formula; symmetry; theory; result
monoclinic Ba6Co3Cu6O22Y3; P2/m; r2SCAN+U; "unit cell volume 522.8 Å³; number of formula units Z 1"
tetragonal As3GeLa2Pt4; P-4m2; r²SCAN; "unit cell volume 196.8 Å³; number of formula units Z 1"
monoclinic ordered Zr0.25Ti0.75Te3; Cm; rVV10; conventional cell volume (32 atoms) 928.0 Å³
Tl3InS4; I422; GGA-PBEsol; conventional cell volume (16 atoms) 399.2 Å³